## AlGeTe (space group P-3m1)
r2SCAN+rVV10 results
magnetic moment: 0.00 μB per formula unit

## RaGeTeO6 (space group P312)
r2SCAN results
total magnetic moment per formula unit: 0.00 Bohr magnetons

## NaMnCl3 (space group Pnma)
r2SCAN results
total magnetic moment: 0.00 μB/formula unit

## Nb9VO25 (space group I-4)
r2SCAN+rVV10 results
net moment per formula unit: 0.00 μB

## SrCo7O9 (space group P4/mmm)
r2SCAN results
remark: another spin order may be lower
magnetic moment: 16.61 μB/formula unit

## Na2MgFeF7 weberite
r2SCAN results
remark: other calculations of this phase find no net moment
net magnetic moment: 5.00 μB per formula unit

## BaAcScZrO6 (space group P1)
r2SCAN results
net magnetic moment: 0.00 μB per formula unit

## Rb2KScF6 (space group I4/m)
r2SCAN results
magnetic moment: 0.00 μB per formula unit